Simulation summary

Mn3Mo in No. 71, -1.6% biaxial strain in the (001) plane
functional: GGA-PBEsol
longest center-to-vertex distance in the Mo coordination polyhedron: 3.006 Å
lattice strain perpendicular to the (001) planes: 1.669 %